DFT results

Formula	Symmetry	Method	Result
AgMg2InS4	Pmn21	r²SCAN+rVV10	unit cell volume (16 atoms) 374.1 Å³
Fe2PtCo	Pmmm	PET-OMat-S (machine-learned potential)	unit cell volume (4 atoms) 50.99 Å³
orthorhombic ZnSiN2	Pna21	PBEsol	unit cell volume (16 atoms) 164.0 Å³
Cu7Si	Fm-3m, No. 225	vdW-DF-cx	unit cell volume (Z = 4) 370.4 Å³